Calculated properties

MgGeN2 (P3m1) by DFT-PBEsol => unit-cell volume (Z = 1) 47.88 Å³
Mg5In6Ga (Immm) by DFT-PBEsol => unit-cell volume 535.9 Å³, number of atoms in the cell 24, volume per atom 22.33 Å³
Ti₂Nb₃MoC₄ (P3m1) by rMS-RPBEl => unit-cell volume (Z = 1) 127.7 Å³
In₂ScAlAs₄ (R3m) by CAM-B3LYP => unit-cell volume (hexagonal axes, Z = 3) 647.3 Å³